Computed values

tetragonal Ba<sub>2</sub>ScNbO<sub>6</sub> [#123] was studied in DFT-PBEsol, where its volume of the conventional unit cell equals 138.4 Å³ and its number of atoms in the cell equals 10.